{"formula": "HfNi₂Al₅", "sg": "I4/mmm, #139", "xc": "r²SCAN", "σ_abs/V for a small spherical nanoparticle in water at λ = 400–700 nm [μm²/μm³]": 12, "σ_abs/V for a small spherical nanoparticle in water at λ = 700–1350 nm [μm²/μm³]": 5.0}
{"formula": "a-Te₇₁As₂₉", "xc": "r2SCAN+rVV10", "mass density (ρ) [g/cc]": 5.486, "average coordination number Z": 2.400, "average bond length [Å]": 2.703, "formation energy per atom (E_form) [eV/atom]": 0.119}
{"formula": "ScAu2Ga", "sg": "P63/mmc", "xc": "r²SCAN", "gallium 4p occupation number per atom": 2.7, "mean energy of the filled gallium 4p states measured from the Fermi level [eV]": -3.62}
{"formula": "UCu₂As₂", "sg": "P3̄m1, #164", "case": "(112̄0) face, 4.0 Å thick film", "xc": "HSE06", "maximum spin magnetic moment on a single atom [μ_B]": 1.953}
{"formula": "La₂IrZn", "sg": "P2₁/m, #11", "xc": "r²SCAN", "zinc 3d occupation number per atom": 9.9, "mean energy of the filled zinc 3d states measured from the Fermi level [eV]": -7.43}
{"formula": "a-As₄₀Se₄₀Te₂₀", "xc": "r2SCAN+rVV10", "remark": "a learned potential made the glass; its conductivities tend to be high", "Cahill-Pohl minimum thermal conductivity at 300 K [W/mK]": 0.25, "Cahill–Pohl κ_min in the high-temperature limit [W/mK]": 0.26, "P-wave velocity VP [km/s]": 2.18, "shear-wave velocity VS [km/s]": 1.15}
{"formula": "tetragonal InGaAs₂(100) [zincblende (110)]/cubic ScNiSb(110) interface", "xc": "r2SCAN+rVV10", "work per unit area to separate the interface into two free surfaces [J/m^2]": 2.08, "shortest film–substrate distance [Å]": 2.40, "interfacial dipole energy [eV]": 0.45}
{"formula": "2H-vanadium ditelluride", "xc": "r2SCAN+D3(BJ)", "remark": "doubtful", "lowest optical phonon frequency at Γ (imaginary shown as negative) [1/cm]": 22.22}
{"formula": "YTaPb", "sg": "P4/nmm, #129", "xc": "PET-MAD-S 1.6 (machine-learned potential)", "average volume per atom [Å^3/atom]": 24.4}
{"formula": "Ca₄Y₃S₈", "sg": "C2/m, #12", "xc": "r²SCAN", "luminous transmittance of a 10 nm thick film [%]": 93, "hyperbolic spectral bandwidth Δ(ħω) [eV]": 0.34, "absorptive part ε2 of the interband dielectric function averaged from 800 to 2500 nm": 0.08}
{"formula": "CaOF", "sg": "C2/m, #12", "xc": "HSE06+BSE", "ground-state direct-exciton binding energy [eV]": 3.695}
{"formula": "Ba₃Ru₂O₇", "sg": "I4/mmm, #139", "xc": "r²SCAN", "net magnetic moment μ [μ_B/atom]": 0.34}
{"formula": "ZnAl4As4Se", "sg": "R3m", "xc": "PBEsol", "lowest optical phonon frequency at Γ (imaginary shown as negative) [1/cm]": 44.86, "one-third of the trace of the high-frequency dielectric tensor": 9.143, "n∞ (orientational average)": 3.024}
{"formula": "Ag5(PO4)Se", "sg": "P4/nmm", "case": "(001) surface, ending in Se over 4 Ag, from the bulk band edges", "xc": "HSE06", "E_vac − E_VBM [eV]": 5.89}
{"formula": "Ag₂S₃", "sg": "Fdd2, #43", "xc": "a photovoltaic cell's simulation (drift-diffusion, with HSE06's gap and AMSET on r2SCAN's bands)", "remark": "relaxed again to a c axis 9% shorter than its try's", "ηPV (405 nm laser illumination) [%]": 51.3, "J–V curve fill factor at a laser wavelength of 405 nm [%]": 89, "zero-bias spectral responsivity (SR) at a laser wavelength of 405 nm [mA/W]": 323, "open-circuit photovoltage under laser excitation at 405 nm [V]": 1.79}
{"formula": "amorphous Si3N4", "case": "W on Si's site, mean over sites", "xc": "HSE06", "remark": "this method missed its lab check in oxides; a learned potential made the glass", "vertical level position in the gap measured from EV, charge change 0 to -1 [eV]": 3.89, "vertical transition level (0 → -1), depth below the conduction band minimum [eV]": 0.33, "vertical level position in the gap measured from EV, charge change -1 to 0 [eV]": 1.51, "vertical transition level (-1 → 0), depth below the conduction band minimum [eV]": 2.71}
{"formula": "Rb₃Tm₂BiTe₆", "sg": "C2/m, #12", "xc": "r2SCAN+rVV10", "conduction-band effective mass [m0]": 0.91}
{"formula": "Ni₆SnTeSe", "sg": "I4mm, #107", "xc": "r²SCAN", "saturation magnetisation μ_0M_s [T]": 0.024, "spin polarization at the Fermi level [%]": 19}
{"formula": "Cu₄Sn₃Bi", "sg": "Pmm2, #25", "xc": "LDA", "mean density of states in a window of roughly ±0.4 eV centred on EF [states/eV per atom]": 0.374}
{"formula": "Ag₂H₂P₂O₇", "sg": "Fddd, #70", "xc": "r²SCAN", "silver 4d occupation number per atom": 10, "occupied Ag 4d band centre relative to the VBM [eV]": -1.03, "hydrogen 1s occupation number per atom": 0.4, "occupied H 1s band centre relative to the VBM [eV]": -8.99, "phosphorus 3p occupation number per atom": 1.1, "occupied P 3p band centre relative to the VBM [eV]": -6.63}
{"formula": "BaSr₂TeS₂", "sg": "Cc, #9", "xc": "MACE-MPA-0 (machine-learned potential)", "Voigt–Reuss–Hill shear modulus [GPa]": 23.64, "Hill-averaged Young's modulus [GPa]": 58.71, "highest Gamma-point phonon wavenumber of the calculated cell [1/cm]": 210.7, "energy of mixing ΔE_mix (reference states: BaSr₂S₃ and BaSr₂Te₃, both in space group C2/c) [meV per atom]": 38.30, "Poisson's ratio from the Hill-averaged bulk and shear moduli": 0.242, "polycrystalline longitudinal sound velocity [km/s]": 4.074}
{"formula": "TiPd₄Al₅", "sg": "P4/mmm, #123", "xc": "r²SCAN", "ρλ along the worst axis [×10⁻¹⁶ Ω m²]": 15.2}
{"formula": "Sc8Rh", "sg": "I4/mmm", "xc": "r²SCAN", "average Bader volume per Sc atom [Å³]": 19.8, "average Bader volume per Rh atom [Å³]": 37.5}
{"formula": "W₂MoSe₆", "sg": "P3m1, #156", "case": "(0001) face, outermost layer Se, subsurface W, Se and Se, from the bulk band edges", "xc": "r2SCAN+rVV10", "E_vac − E_VBM [eV]": 5.13}